Calculated properties

r2SCAN meta-GGA predicts that a (10-10) slab of La<sub>2</sub>Zn<sub>6</sub>Ge<sub>3</sub> (P-62m, hexagonal) (terminated by Ge over La) has a surface energy of 1.1 J/m^2.
r2SCAN meta-GGA predicts that a (114) slab of FeAl<sub>3</sub>Si<sub>2</sub> (I4cm, tetragonal) (without spin polarization) has a surface energy of 1.4 J/m^2.
r2SCAN meta-GGA gives a (100) slab of Na<sub>2</sub>Er<sub>2</sub>B<sub>2</sub>TeO<sub>10</sub> (P2<sub>1</sub>/c, monoclinic) a surface energy of 0.9 J/m^2.
r2SCAN meta-GGA predicts that the (001) surface of ErNiGa (Pnma) (ending in Er over Ni) has a surface energy of 1.7 J/m^2.
r2SCAN meta-GGA predicts that a (110) slab of IrCoGe<sub>2</sub> (P4/mmm, tetragonal) (film 6.2 angstroms in thickness) (remark: doubtful: it includes the strain energy of another functional's geometry) has a surface energy of 0.7 J/m^2.
r2SCAN meta-GGA predicts that a (211) slab of Ag<sub>6</sub>Ge<sub>4</sub>Si<sub>6</sub>P<sub>12</sub>S (I-43m, cubic) (remark: may be polar) has a surface energy of 0.8 J/m^2.
r2SCAN meta-GGA gives a (0001) slab of BiScGaO<sub>4</sub> (R-3m, rhombohedral) a surface energy of 0.4 J/m^2.
DFT (PBEsol) predicts that a (001) slab of CdAs<sub>2</sub> (P2<sub>1</sub>/c, monoclinic) (film 4.1 angstroms in thickness) has a surface energy of 0.4 J/m^2.
r2SCAN meta-GGA predicts that a (001) slab of Ag<sub>2</sub>AuGe (Pmm2, orthorhombic) has a surface energy of 0.7 J/m^2.
r2SCAN meta-GGA gives the (100) surface of GaO (I4/mmm) a surface energy of 0.8 J/m^2.
MACE-MPA-0 (machine-learned potential) gives a (001) slab of ZrPtGa<sub>2</sub> (Pnma, orthorhombic) (film 19.7 angstroms in thickness) a surface energy of 1.6 J/m^2.
r2SCAN+rVV10 gives a (100) slab of Ba<sub>2</sub>P<sub>7</sub>Cl (P2<sub>1</sub>/m, monoclinic) (terminated by Cl over Ba and 2 P) a surface energy of 0.5 J/m^2.